Simulation summary

crystal  space group  functional  minimum over directions of the r2SCAN phonon-limited resistivity ρ at 300 K [micro-ohm cm]
Nd2MgSb4  #115  r²SCAN  27.38